r²SCAN+U run on MnMoF6 in No. 148 finished: effective mass of electrons = 30.00 m₀
HSE06 run on Cs2LaBiTe4 in No. 10 finished: calculated E_g^dir = 2.072 eV
r²SCAN+rVV10 shifted to the HSE06 gap run on LiScIn2Cl6 in No. 225 finished: RI (long-wavelength limit) = 2.02, ε_inf = 4.07, optical constant n at 589 nm = 2.09, Abbe value = 21, direct absorption edge (α = 1 μm⁻¹) = 4.51 eV, calculated absorption threshold measured from the band-gap energy = 0.32 eV
r2SCAN run on TaV4Sb4 in I4/m finished: 11 component of the elastic stiffness tensor in Voigt notation = 99.9 GPa, 12 component of the elastic stiffness tensor in Voigt notation = 53.5 GPa, 13 component of the elastic stiffness tensor in Voigt notation = 18.9 GPa, 33 component of the elastic stiffness tensor in Voigt notation = 107 GPa, 44 component of the elastic stiffness tensor in Voigt notation = 58.5 GPa, 66 component of the elastic stiffness tensor in Voigt notation = 71.6 GPa
HSE06 run on Mg2HgCdSe4 in No. 121, lithium-for-magnesium substitution finished: (+/-) CTL above the VBM = 0.42 eV, (+/-) CTL below the CBM = 1.56 eV
r2SCAN run on Ag4Mo2O9 in No. 2 finished: ρλ along the worst axis = 462 ×10⁻¹⁶ Ω m², spin polarization of the current = -3 %
HSE06 run on Mo3WN2 in No. 25, -1% uniaxial strain along [001] finished: calculated band-gap energy = 0.00 eV
vdW-DF-cx run on ZnB12O14(OH)10 in P21/c finished: calculated E_g (direct) = 5.93 eV
r2SCAN run on Cr3Mn in No. 123 finished: net spin moment = 0.21 μB per atom
a dielectric-dependent hybrid+SOC run on interface of Ca0.5Pb0.5Hf0.75Ti0.25O3 with BiLuO3 on a (001) LaAl0.25Lu0.75O3 substrate finished: valence band discontinuity ΔE_v (positive if higher in Ca0.5Pb0.5Hf0.75Ti0.25O3) = -0.027 eV, calculated band gap E_g of Ca0.5Pb0.5Hf0.75Ti0.25O3 = 3.356 eV, calculated band gap E_g of BiLuO3 = 3.550 eV
r2SCAN run on RbAuTe in No. 51 finished: (∂E_g/∂T)_V at 300 K = -0.16 meV/K, electron-phonon zero-point renormalization of the band gap (fixed lattice) = -35 meV, phonon-induced band gap shift at 300 K (fixed lattice, including zero-point motion) = -70 meV
r²SCAN+rVV10 run on Bi2Se2S in No. 62, (100) surface finished: surface energy σ = 0.25 J/m²
r²SCAN+rVV10 run on cubic PtSn2(110)/cubic ZnS(110) stack finished: d_min (film–substrate) = 2.59 Å, dipole potential step across the interface = -0.58 eV
LDA run on Hf2RuAl3 in No. 166, neutral aluminum on the ruthenium site, 24-atom cell, from the pure elements (remark: doubtful: it includes the strain energy of another functional's geometry) finished: E_f = 0.48 eV
r2SCAN run on ZrRhPt in P63/mmc finished: bare intraband plasma frequency ħω_p = 3.91 eV, smallest eigenvalue of the unscreened plasma frequency tensor = 3.72 eV, energy of the lowest-lying plasmon = 9.47 eV, absorptance averaged over the solar spectrum in the opaque limit = 45 %, luminous transmittance T_lum for a 10 nm thin film = 15 %, width of the photon-energy range with hyperbolic dispersion = 0.00 eV
r²SCAN+rVV10 run on CsFe2S3 in Cmcm, at 600 K finished: median group velocity v_g of the heat carriers in the most thermally resistive direction = 1.2 km s⁻¹, median relaxation time τ of the heat carriers in the most thermally resistive direction = 7.1 ps
PBEsol run on Mn4P3 in No. 12, at 6 GPa (remark: doubtful: the cells may be in different spin or electronic states, so their differences needn't come from the stated change) finished: electronic density of states near the Fermi level (within about 0.4 eV) = 0.868 states/eV per atom, spin polarization near E_F = 9.55 %, largest atomic spin magnetic moment = 1.761 Bohr magnetons
r²SCAN+rVV10 run on VSe2 contact to monolayer WS2 finished: unrelaxed separation energy per unit area = 0.296 J/m², height of the monolayer above the substrate surface = 3.41 Å, WF of the contact = 5.22 eV, shift of the vacuum level caused by the 2D overlayer = -0.0769 eV
r2SCAN run on tetragonal SiS2 in I-42d finished: average LO phonon energy = 55 meV
r²SCAN+U run on RhVO4 in No. 109 finished: mass per unit volume = 5.95 g/cm³, energy relative to the most stable decomposition products = 20 meV atom⁻¹
r2SCAN run on Na3AgO2 in No. 72 finished: n-type DOS effective mass = 0.69 m₀, CB effective density of states at 300 K = 1.4e+19 cm^-3, energy distance from the lowest conduction band to the next = 1.84 eV, hole effective mass m_h* = 0.92 m₀, m_h* (DOS) = 1.2 m₀, N_V (300 K) = 3.2e+19 cm^-3
r2SCAN run on Sc6Sb3AsSe2 in No. 12 finished: imaginary part of the interband dielectric function at 3 eV = 11, imaginary part of the interband dielectric function at 5 eV = 8.0
r²SCAN+U shifted to the HSE06 gap run on CoV3O8 in No. 1 finished: RI (long-wavelength limit) = 2.49, ε_inf = 6.18, optical constant n at 589 nm = 2.82, long-wavelength birefringence = 0.329, birefringence at 589 nm = 0.499, direct absorption edge (α = 1 μm⁻¹) = 2.18 eV
r²SCAN+rVV10 run on SrLaAsS in R3m (remark: without LO-TO splitting) finished: highest optical phonon frequency at Γ = 213 cm-1
r²SCAN+rVV10 run on cubic MgAl2O4(100)/orthorhombic Sb2Se3(100) stack, coincidence cell 2 finished: d_min (film–substrate) = 2.08 Å
r2SCAN run on defect chalcopyrite ZnAl2Se4 finished: E_form = -0.99 eV per atom
r²SCAN+rVV10 run on K3Y2USe6 in C2/m finished: saturation magnetisation μ_0M_s = 0.10 T
r2SCAN run on Y2Ni3PtGe4 in No. 115 finished: DOS at the Fermi level (SOC included) = 0.42 per eV per atom
r²SCAN+U run on CaScMo2O8 in No. 82 finished: shortest Mo–O distance = 1.78 Å, shortest Sc–O distance = 2.17 Å, shortest Ca–O distance = 2.35 Å
r²SCAN+SOC run on Nb4Pt in No. 69, (100) surface, 6.9 Å film finished: workfunction = 3.76 eV
r²SCAN+SOC run on Dy2CdGe2 in No. 127, mobile electrons (remark: The undoped crystal's own electrons and holes change the coefficient by 10 μV/K or more up to 10²¹ per cm³ at 300 K, up to 10²¹ at 600 K and up to 10²¹ at 900 K, and the second set's often at heavier doping and lower temperature too. Those values, of which some even have their sign reversed, hang on the overlap, and on giving electrons and holes the same relaxation time. r2SCAN can close a real gap. In the DFT code and without spin-orbit coupling, HSE06 gives these bands no gap) finished: S at carrier concentration 1e+18 cm⁻³ and T = 300 K = 0 μV K⁻¹, S at carrier concentration 1e+19 cm⁻³ and T = 300 K = 0 μV K⁻¹, S at carrier concentration 1e+20 cm⁻³ and T = 300 K = 0 μV K⁻¹, S at carrier concentration 1e+21 cm⁻³ and T = 300 K = 2 μV K⁻¹
r²SCAN+U+rVV10 run on Tl2AgCrI6 in No. 146 finished: width of the fully spin-polarized energy window below the VBM = 0.07 eV, E_CBM(opposite spin) − E_CBM = 1.14 eV